Simulation summary

formula, space group, method, remark, result
Ta5Nb, P4/mmm, MACE-MPA-0 (machine-learned potential), -, unit cell volume (6 atoms) 109.8 Å³
BaPd2P2, P4/mmm, DFT (PBEsol), -, unit-cell volume 99.91 Å³; number of formula units Z 1
V2AlAs3, Amm2, r²SCAN+rVV10, -, volume of the unit cell 666.7 Å³; number of formula units Z 6
RhV4S8, P-1, r2SCAN meta-GGA, -, volume of the unit cell 221.5 Å³; number of formula units Z 1; volume per atom 17.04 Å³
Ba3Pt4As4, Immm, r2SCAN meta-GGA, -, unit-cell volume (22 atoms) 526.2 Å³
Be2PbZnTe4, P3m1, HISS+SOC, -, cell volume 229.2 Å³; number of atoms in the cell 8
BaSrZnTeO6, F-43m, HSE06 hybrid DFT, -, unit-cell volume (Z = 4) 521.8 Å³
CmZnPO, R-3m, r2SCAN meta-GGA, -, cell volume (hexagonal axes) 415.2 Å³; number of atoms in the cell 24
ScPdP, P-62m, DFT (PBEsol), -, volume of the conventional unit cell 138.4 Å³; number of formula units Z 3; volume per atom 15.38 Å³
PdNi2In, P4/mmm, CHGNet 0.3.0 (machine-learned potential), -, volume of the conventional unit cell (4 atoms) 57.43 Å³
TaFe3, Fm-3m, HSE06 hybrid DFT, doubtful, unit cell volume (Z = 4) 220.2 Å³
Zr3STe3Se2, P1, rVV10, -, unit cell volume (Z = 1) 258.6 Å³